Simulation summary

vdW-DF-cx run on (100)-oriented Co4Ni3 surface in Immm, #71, thickness t = 4.9 Å finished: E_vac − E_F = 4.1 eV
r²SCAN+rVV10 run on ZrO2-Ta2O5-Nb2O5 glass (19 mol% Ta2O5 and 7.6 mol% Nb2O5, balance ZrO2) (remark: a learned potential made the glass) finished: specific heat capacity in the harmonic approximation at 500 K = 0.462 J/g·K, specific heat capacity in the harmonic approximation at 600 K = 0.478 J/g·K
r²SCAN+rVV10 run on CrSiS3 in R-3 (remark: without LO-TO splitting) finished: highest Γ-point phonon frequency = 615 cm^-1
HSE06 run on wurtzite BeO in P63mc, B on Be's site next to F on O's site (remark: B_Be–F_O can rearrange into a lower defect) finished: (2+/+) thermodynamic transition level above the valence band edge = 5.92 eV, (2+/+) thermodynamic transition level below the conduction band edge = 3.66 eV, (+/0) thermodynamic transition level above the valence band edge = 6.15 eV, (+/0) thermodynamic transition level below the conduction band edge = 3.42 eV, (0/−) thermodynamic transition level above the valence band edge = 7.67 eV, (0/−) thermodynamic transition level below the conduction band edge = 1.91 eV